Boltzmann equation in r²SCAN+U predicts that Ge3 Ni2 O8 (C2/m) has a share of the lattice thermal conductivity that is tunnelling between modes at 300 K by the Boltzmann equation in r2SCAN+U of 2.11 % and a mean width of the phonons, as a share of their frequency, at 300 K by the Boltzmann equation in r2SCAN+U of 1.36 %.